Q: What does r²SCAN+rVV10 give for SrSb2O4 in C2/m?
A: The vibrational free energy (50 K) is 54 meV/atom, the vibrational free energy (100 K) is 51 meV/atom, the vibrational free energy (200 K) is 38 meV/atom, the vibrational free energy (298 K) is 15 meV/atom, the vibrational free energy (600 K) is -91 meV/atom and the vibrational free energy (1000 K) is -289 meV/atom.

Q: What does r²SCAN give for HfP4S12 in I4_1/a, tetragonal?
A: The vibrational free energy (50 K) is 51 meV/atom, the vibrational free energy (100 K) is 47 meV/atom, the vibrational free energy (200 K) is 32 meV/atom, the vibrational free energy (298 K) is 9 meV/atom, the vibrational free energy (600 K) is -103 meV/atom and the vibrational free energy (1000 K) is -308 meV/atom.